DFT results

compound & symmetry & functional & N(E$_F$) divided by the mean N(E) on the emptier side & average density of states on the emptier side [per eV per atom] \\
\hline
Li-Sc-Ni-Sn compound Li$_3$Sc$_3$Ni$_2$Sn$_3$ & Imm2, #44 & r2SCAN & 0.50 & 0.37 \\